Simulation summary

Task: estimate the DFT (PBEsol) result for YScPt2Sb2 (P-4m2).
Answer: mean linear thermal expansivity at 300 K 9.108 ppm/K, average Grüneisen parameter at 300 K 1.792, C_p at 300 K 145.02 J/(mol K) and S(298.15 K) 219.06 J/(mol K)

Task: estimate the DFT (r2SCAN) result for RhMg (R-3m).
Answer: mean linear thermal expansivity at 300 K 11.58 ppm/K, average Grüneisen parameter at 300 K 1.734, C_p at 300 K 47.00 J/(mol K) and S(298.15 K) 59.44 J/(mol K)

Q: What does DFT (PBEsol) give for Sn3ZrO8 (#71)?
A: The mean linear thermal expansivity at 300 K is 3.241 ppm/K, the average Grüneisen parameter at 300 K is 0.728, the C_p at 300 K is 229.3 J/(mol K) and the S(298.15 K) is 224.4 J/(mol K).

Task: estimate the DFT (r2SCAN) result for AlRh (#166).
Answer: mean linear thermal expansivity at 300 K 8.324 ppm/K, average Grüneisen parameter at 300 K 1.926, C_p at 300 K 45.28 J/(mol K) and S(298.15 K) 49.82 J/(mol K)

Q: What does DFT (r2SCAN) give for TaGaBa2O6 (#225)?
A: The mean linear thermal expansivity at 300 K is 8.599 ppm/K, the average Grüneisen parameter at 300 K is 1.742, the C_p at 300 K is 205.4 J/(mol K) and the S(298.15 K) is 221.0 J/(mol K).

Task: estimate the DFT (r2SCAN) result for PdHfSi (#62).
Answer: mean linear thermal expansivity at 300 K 8.157 ppm/K, average Grüneisen parameter at 300 K 1.903, C_p at 300 K 69.00 J/(mol K) and S(298.15 K) 89.97 J/(mol K)

Task: estimate the DFT (PBEsol) result for GaBP2 (#8).
Answer: mean linear thermal expansivity at 300 K 3.770 ppm/K, average Grüneisen parameter at 300 K 0.630, C_p at 300 K 76.56 J/(mol K) and S(298.15 K) 74.80 J/(mol K)

Q: What does DFT (PBEsol) give for half-Heusler TiPtGe (F-43m)?
A: The mean linear thermal expansivity at 300 K is 6.980 ppm/K, the average Grüneisen parameter at 300 K is 1.588, the C_p at 300 K is 69.96 J/(mol K) and the S(298.15 K) is 91.05 J/(mol K).